BiNbO$_4$ (bismuth orthoniobate) in I4$_1$/a, No. 88, p-type conduction by HSE06+SOC → (PF/τ)_max (300 K) 19 ×10¹⁰ W/(m K² s), (PF/τ)_max (600 K) 39 ×10¹⁰ W/(m K² s), (PF/τ)_max (900 K) 59 ×10¹⁰ W/(m K² s)
La$_2$HfO$_5$ in C2/c, No. 15, p-type conduction by HSE06+SOC → (PF/τ)_max (300 K) 20 ×10¹⁰ W/(m K² s), (PF/τ)_max (600 K) 26 ×10¹⁰ W/(m K² s), (PF/τ)_max (900 K) 27 ×10¹⁰ W/(m K² s)
AgCuAl$_2$S$_4$ in I-42m, No. 121, conduction electrons by r2SCAN+SOC → maximum S²σ/τ at 900 K for abs(S) ≥ 100 μV/K 10 ×10¹⁰ W/(m K² s)
half-Heusler HfIrSb in F-43m, No. 216, conduction electrons by HSE06+SOC → (PF/τ)_max (300 K) 14 ×10¹⁰ W/(m K² s), (PF/τ)_max (600 K) 43 ×10¹⁰ W/(m K² s), (PF/τ)_max (900 K) 74 ×10¹⁰ W/(m K² s)
In2Ti2O7 in C2/m, electrons by r2SCAN+SOC → (PF/τ)_max (300 K) 24 ×10¹⁰ W/(m K² s), (PF/τ)_max (600 K) 40 ×10¹⁰ W/(m K² s), (PF/τ)_max (900 K) 46 ×10¹⁰ W/(m K² s)
Sr$_4$SbPO in I4mm, No. 107, p-type conduction by HSE06+SOC → (PF/τ)_max (300 K) 5.8 ×10¹⁰ W/(m K² s), (PF/τ)_max (600 K) 14 ×10¹⁰ W/(m K² s), (PF/τ)_max (900 K) 25 ×10¹⁰ W/(m K² s)
Ti$_3$B$_4$ in Immm, No. 71, conduction electrons by HSE06+SOC → (PF/τ)_max (300 K) 0.058 ×10¹⁰ W/(m K² s), (PF/τ)_max (600 K) 0.30 ×10¹⁰ W/(m K² s), (PF/τ)_max (900 K) 0.56 ×10¹⁰ W/(m K² s)
ordered CdSnSb$_{1.5}$As$_{0.5}$ in C2, No. 5, p-type conduction by r2SCAN+SOC (remark: The undoped crystal's own electrons and holes change the coefficient by 10 μV/K or more up to 10¹⁹ per cm³ at 300 K, up to 10¹⁹ at 600 K and up to 10²⁰ at 900 K, and the second set's often at heavier doping and lower temperature too. Those values, of which some even have their sign reversed, hang on the gap, and on giving electrons and holes the same relaxation time. r2SCAN usually makes a gap too narrow. HSE06 gives these bands a gap of 0.04 eV) → (PF/τ)_max (300 K) 4.3 ×10¹⁰ W/(m K² s), (PF/τ)_max (600 K) 17 ×10¹⁰ W/(m K² s), (PF/τ)_max (900 K) 33 ×10¹⁰ W/(m K² s)
half-Heusler LuNiSb in F-43m, No. 216, conduction electrons by r2SCAN+SOC (remark: The undoped crystal's own electrons and holes change the coefficient by 10 μV/K or more up to 10¹⁸ per cm³ at 300 K, up to 10¹⁹ at 600 K and up to 10²⁰ at 900 K, and the second set's often at heavier doping and lower temperature too. Those values, of which some even have their sign reversed, hang on the gap, and on giving electrons and holes the same relaxation time. HSE06 gives these bands a gap of 0.31 eV) → (PF/τ)_max (300 K) 23 ×10¹⁰ W/(m K² s), (PF/τ)_max (600 K) 56 ×10¹⁰ W/(m K² s), (PF/τ)_max (900 K) 95 ×10¹⁰ W/(m K² s)
SrPdTeO$_6$ in P312, No. 149, p-type conduction by r2SCAN+SOC → (PF/τ)_max (300 K) 7.9 ×10¹⁰ W/(m K² s), (PF/τ)_max (600 K) 14 ×10¹⁰ W/(m K² s), (PF/τ)_max (900 K) 16 ×10¹⁰ W/(m K² s)
LiTa3O8 in C2/c, electrons by r2SCAN+SOC → (PF/τ)_max (300 K) 10 ×10¹⁰ W/(m K² s), (PF/τ)_max (600 K) 20 ×10¹⁰ W/(m K² s), (PF/τ)_max (900 K) 25 ×10¹⁰ W/(m K² s)
pyrite-type MgSe$_2$, conduction electrons by r2SCAN+SOC → (PF/τ)_max (300 K) 28 ×10¹⁰ W/(m K² s), (PF/τ)_max (600 K) 46 ×10¹⁰ W/(m K² s), (PF/τ)_max (900 K) 54 ×10¹⁰ W/(m K² s)
Bi$_2$OSe$_2$ in Cmc2$_1$, No. 36, p-type conduction by r2SCAN+SOC (remark: The undoped crystal's own electrons and holes change the coefficient by 10 μV/K or more up to 10¹⁸ per cm³ at 600 K and up to 10¹⁹ at 900 K, and the second set's often at heavier doping and lower temperature too. Those values, of which some even have their sign reversed, hang on the gap, and on giving electrons and holes the same relaxation time. r2SCAN usually makes a gap too narrow. HSE06 gives these bands a gap of 0.79 eV) → (PF/τ)_max (300 K) 6.1 ×10¹⁰ W/(m K² s), (PF/τ)_max (600 K) 19 ×10¹⁰ W/(m K² s), (PF/τ)_max (900 K) 31 ×10¹⁰ W/(m K² s)
Li$_3$NbO$_4$ (trilithium niobate) in Pmn2$_1$, No. 31, conduction electrons by r2SCAN+SOC (remark: The electrons are so heavy that they may hop rather than move in bands, which the calculation assumes) → (PF/τ)_max (300 K) 9.8 ×10¹⁰ W/(m K² s), (PF/τ)_max (600 K) 13 ×10¹⁰ W/(m K² s), (PF/τ)_max (900 K) 11 ×10¹⁰ W/(m K² s)
Rb$_2$SnCl$_6$ (rubidium hexachlorostannate(IV)) in Fm-3m, No. 225, conduction electrons by HSE06+SOC → (PF/τ)_max (300 K) 2.8 ×10¹⁰ W/(m K² s), (PF/τ)_max (600 K) 7.5 ×10¹⁰ W/(m K² s), (PF/τ)_max (900 K) 13 ×10¹⁰ W/(m K² s)
ZnGa2Te3Se in P1, holes by HSE06+SOC → (PF/τ)_max (300 K) 5.8 ×10¹⁰ W/(m K² s), (PF/τ)_max (600 K) 21 ×10¹⁰ W/(m K² s), (PF/τ)_max (900 K) 39 ×10¹⁰ W/(m K² s)
MgGa$_2$SiN$_4$ in I-42m, No. 121, conduction electrons by r2SCAN+SOC → (PF/τ)_max (300 K) 2.2 ×10¹⁰ W/(m K² s), (PF/τ)_max (600 K) 5.9 ×10¹⁰ W/(m K² s), (PF/τ)_max (900 K) 11 ×10¹⁰ W/(m K² s)
α-dilithium oxide, p-type conduction by r2SCAN+SOC → (PF/τ)_max (300 K) 31 ×10¹⁰ W/(m K² s), (PF/τ)_max (600 K) 66 ×10¹⁰ W/(m K² s), (PF/τ)_max (900 K) 93 ×10¹⁰ W/(m K² s)
SrPd3O4 in Pm-3n, holes by r2SCAN+SOC (remark: The undoped crystal's own electrons and holes change the coefficient by 10 μV/K or more up to 10²⁰ per cm³ at 300 K, up to 10²¹ at 600 K and up to 10²¹ at 900 K, and the second set's often at heavier doping and lower temperature too. Those values, of which some even have their sign reversed, hang on the overlap, and on giving electrons and holes the same relaxation time. r2SCAN can close a real gap) → (PF/τ)_max (300 K) 18 ×10¹⁰ W/(m K² s), (PF/τ)_max (600 K) 30 ×10¹⁰ W/(m K² s), (PF/τ)_max (900 K) 27 ×10¹⁰ W/(m K² s)
NaCl·2H$_2$O in P2$_1$/c, No. 14, conduction electrons by r2SCAN+SOC → (PF/τ)_max (300 K) 2.9 ×10¹⁰ W/(m K² s), (PF/τ)_max (600 K) 8.0 ×10¹⁰ W/(m K² s), (PF/τ)_max (900 K) 15 ×10¹⁰ W/(m K² s)
SrGe(PO$_4$)$_2$ in C2/m, No. 12, conduction electrons by HSE06+SOC → (PF/τ)_max (300 K) 6.5 ×10¹⁰ W/(m K² s), (PF/τ)_max (600 K) 20 ×10¹⁰ W/(m K² s), (PF/τ)_max (900 K) 33 ×10¹⁰ W/(m K² s)
Ba3In(BO3)3 in R-3, holes by r2SCAN+SOC (remark: The holes are so heavy that they may hop rather than move in bands, which the calculation assumes) → (PF/τ)_max (300 K) 7.8 ×10¹⁰ W/(m K² s), (PF/τ)_max (600 K) 7.9 ×10¹⁰ W/(m K² s), (PF/τ)_max (900 K) 7.4 ×10¹⁰ W/(m K² s)
Sr$_2$MgP$_2$ in Cmc2$_1$, No. 36, conduction electrons by r2SCAN+SOC → maximum S²σ/τ at 300 K for abs(S) ≥ 100 μV/K 3.7 ×10¹⁰ W/(m K² s), maximum S²σ/τ at 600 K for abs(S) ≥ 100 μV/K 15 ×10¹⁰ W/(m K² s)
cadmoselite (cadmium(II) selenide), p-type conduction by HSE06+SOC → maximum S²σ/τ at 600 K for abs(S) ≥ 100 μV/K 16 ×10¹⁰ W/(m K² s)
BaAsF in Cmcm, electrons by HSE06+SOC → (PF/τ)_max (300 K) 1.1 ×10¹⁰ W/(m K² s), (PF/τ)_max (600 K) 7.5e-07 ×10¹⁰ W/(m K² s)
Mg$_6$SeS$_5$ in C2/m, No. 12, conduction electrons by HSE06+SOC → (PF/τ)_max (300 K) 7.4 ×10¹⁰ W/(m K² s), (PF/τ)_max (600 K) 20 ×10¹⁰ W/(m K² s), (PF/τ)_max (900 K) 38 ×10¹⁰ W/(m K² s)
CdZn$_2$S$_3$ in Cc, No. 9, p-type conduction by r2SCAN+SOC → (PF/τ)_max (300 K) 17 ×10¹⁰ W/(m K² s), (PF/τ)_max (600 K) 46 ×10¹⁰ W/(m K² s), (PF/τ)_max (900 K) 73 ×10¹⁰ W/(m K² s)
SrC2O2N2 in R3c, electrons by HSE06+SOC → (PF/τ)_max (300 K) 13 ×10¹⁰ W/(m K² s), (PF/τ)_max (600 K) 14 ×10¹⁰ W/(m K² s), (PF/τ)_max (900 K) 17 ×10¹⁰ W/(m K² s)
SrSnO3 in R-3c, electrons by HSE06+SOC → (PF/τ)_max (300 K) 2.4 ×10¹⁰ W/(m K² s), (PF/τ)_max (600 K) 6.6 ×10¹⁰ W/(m K² s), (PF/τ)_max (900 K) 12 ×10¹⁰ W/(m K² s)
weberite-type calcium pyroantimonate, conduction electrons by r2SCAN+SOC → (PF/τ)_max (300 K) 2.4 ×10¹⁰ W/(m K² s), (PF/τ)_max (600 K) 6.7 ×10¹⁰ W/(m K² s), (PF/τ)_max (900 K) 12 ×10¹⁰ W/(m K² s)
Cd2(SO4)(OH)2 in C2/c, holes by HSE06+SOC → (PF/τ)_max (300 K) 10 ×10¹⁰ W/(m K² s), (PF/τ)_max (600 K) 21 ×10¹⁰ W/(m K² s), (PF/τ)_max (900 K) 25 ×10¹⁰ W/(m K² s)
BaMgF$_4$ (barium magnesium tetrafluoride) in Cmc2$_1$, No. 36, p-type conduction by r2SCAN+SOC (remark: The holes are so heavy that they may hop rather than move in bands, which the calculation assumes) → (PF/τ)_max (300 K) 14 ×10¹⁰ W/(m K² s), (PF/τ)_max (600 K) 15 ×10¹⁰ W/(m K² s), (PF/τ)_max (900 K) 15 ×10¹⁰ W/(m K² s)